First-principles data

- ZrPbSi3Ge5 [Imm2]: DFT (PBEsol) conventional cell volume (20 atoms) 488.0 Å³, volume per atom 24.40 Å³
- tetragonal LiNd2AgAs4 [P-4m2]: PET-OMat-S (machine-learned potential) conventional cell volume 171.7 Å³, number of formula units Z 1, volume per atom 21.46 Å³